DFT results

r²SCAN predicts that Al2GaCu9 (P4/mmm) has a principal component of the electric field gradient at the aluminum site of 0.10 ×10²¹ V/m², an Al-site field-gradient asymmetry parameter of 0.00, an Al quadrupolar coupling constant C_Q (absolute value) of 0.345 MHz and a highest Al NQR frequency of 0.103 MHz. r²SCAN gives V5MnRu6 (Cmmm) a principal component of the electric field gradient at the manganese site of 0.43 ×10²¹ V/m², a Mn-site field-gradient asymmetry parameter of 0.95, a Mn quadrupolar coupling constant C_Q (absolute value) of 3.46 MHz and a highest Mn NQR frequency of 0.924 MHz. r2SCAN+rVV10 gives TaAg2RbBr8 (P-1) a principal component of the electric field gradient at the rubidium site of -3.44 ×10²¹ V/m², a Rb-site field-gradient asymmetry parameter of 0.39, a Rb quadrupolar coupling constant C_Q (absolute value) of 11.1 MHz, a highest Rb NQR frequency of 5.68 MHz, a principal component of the electric field gradient at the silver site of -7.23 ×10²¹ V/m² and an Ag-site field-gradient asymmetry parameter of 0.97. r2SCAN+rVV10 gives MgCe3K3S8 (R-3m) a principal component of the electric field gradient at the potassium site of -1.74 ×10²¹ V/m², a K-site field-gradient asymmetry parameter of 0.40, a K quadrupolar coupling constant C_Q (absolute value) of 2.54 MHz, a highest K NQR frequency of 1.30 MHz, a principal component of the electric field gradient at the magnesium site of 0.20 ×10²¹ V/m² and a Mg-site field-gradient asymmetry parameter of 0.00.